Computed values

- Hf<sub>2</sub>As<sub>4</sub>O<sub>13</sub>F<sub>2</sub> (C2): r²SCAN+rVV10 calculated bandgap 4.96 eV
- Zr<sub>3</sub>Be<sub>5</sub>Zn (P-62m): DFT-r2SCAN average volume per atom 14.2 Å^3/atom
- TmZnIn (P6<sub>3</sub>mc), (10-12) slab: RPBE E<sub>ads</sub>(H) from RPBE -0.45 eV, E<sub>ads</sub>(N) from RPBE -1.38 eV, ΔE_H* − ΔE_N* (RPBE) 0.93 eV
- Ga5NP4 (R3m): GFN1-xTB (tight binding) G<sub>VRH</sub> 37.03 GPa, aggregate Young's modulus Y (VRH) 94.61 GPa, elastic tensor component C<sub>11</sub> 126.0 GPa, elastic tensor component C<sub>12</sub> 50.49 GPa, elastic tensor component C<sub>13</sub> 36.62 GPa, elastic tensor component C<sub>33</sub> 138.5 GPa